compound & symmetry & functional & remark & result \\
\hline
Al$_{3}$PtNd & I4mm, tetragonal & DFT-PBEsol & - & calculated density 7.15 g/cm³; energy relative to competing phases 22 meV/atom; DOS(E$_{F}$) 0.47 per eV per atom \\
Al2Sn3F12 & R3c & DFT-r2SCAN & - & calculated density 4.12 g/cm³; energy relative to competing phases 126 meV/atom; cohesive energy per atom 4.59 eV/atom \\
MoSbF6 & P3 & DFT-PBEsol & not the ground state & calculated density 4.282 g/cm³; nearest-neighbor distance averaged over all atoms 2.078 angstrom; unit-cell edge length a 5.485 angstrom; lattice constant c 14.81 angstrom \\
BiSbSe3S & Cm & r2SCAN+rVV10 & - & calculated density 6.20 g/cm³; energy relative to competing phases 9 meV/atom; cohesive energy per atom 3.06 eV/atom \\